DFT results

With r2SCAN+rVV10 shifted to the HSE06 gap, we obtain for Br11 Pa1 (space group No. 2) a refractive index at long wavelengths of 2.21, an electronic permittivity of 4.86, a refractive index at 589 nm of 2.41, a birefringence at long wavelengths of 0.737, a birefringence at 589 nm of 0.985 and a Abbe number of 6.4.
With r2SCAN meta-GGA, we obtain for Pt3 Sb4 Zr3 (space group No. 220) a formation energy of -0.9 eV/atom.
Calculations on Ir2 V1 Zn1 (space group No. 123) with HSE03 yield a calculated band gap of 0.0 eV.
Calculations on a Sn(Sb) center in stibnite (antimony trisulfide) (4c site at fractional coordinates (0.35, 0.25, 0.96), growth optimized for forming this defect) with r2SCAN+rVV10 with HSE06 band edges (remark: further charges may be stable) yield a formation energy with Fermi level at valence band top (charge +1) of -0.06 eV, a formation energy with Fermi level at valence band top (charge 0) of 0.69 eV and a formation energy with Fermi level at valence band top (charge -1) of 1.25 eV.